Computed values

HSE06+SOC gives Cu2Se2SnTe2Zn (C2) a hole mass in the heaviest direction of 0.82 m_e, a hole density of states mass of 0.48 m_e and an effective density of valence states at 300 K of 8.4e+18 per cm³.